formula & symmetry & functional & density of states within about 0.4 eV of the Fermi level [states/eV per atom] & energy relative to the C2/m structure [meV/atom] \\
\hline
SbSe$_{2}$ & Pa-3, No. 205 & r²SCAN+D3(BJ) & 0.755 & 226.6 \\